We ran HSE12s on Mn$_{3}$Ga (space group Pmm2) and found that its unit cell volume (Z = 1) is 72.68 Å³.

When CaRh$_{3}$Ge$_{2}$ (space group P6/mmm) is calculated with HSE06, the unit cell volume (6 atoms) is 101.9 Å³.

When MnCoPtNi (space group Pmm2) is calculated with SevenNet-l3i5 (machine-learned potential), the unit-cell volume (Z = 1) is 50.72 Å³.

When MoWNi$_{4}$Si$_{6}$ (space group Pm) is calculated with BLYP, the volume of the unit cell is 165.6 Å³ and the number of atoms in the cell is 12.

When Pt$_{2}$S$_{3}$Se (space group C2/m) is calculated with rev-vdW-DF2, the cell volume (24 atoms) is 497.9 Å³ and the volume per atom is 20.75 Å³.

When NaV$_{2}$O$_{4}$ (space group C2/c) is calculated with LAK, the unit-cell volume (Z = 4) is 331.5 Å³.

When K3Na3PuI8 (space group R-3m) is calculated with r2SCAN+U, the unit cell volume (hexagonal axes, 45 atoms) is 1863 Å³.

When Pd3CoB4 (space group Pm) is calculated with WC, the cell volume V is 77.70 Å³ and the number of atoms in the cell is 8.